Simulation summary

With r²SCAN+rVV10, we obtain for BaMg₂O₃ [Immm] a volume of the conventional unit cell of 157.2 Å³ and a number of formula units Z of 2.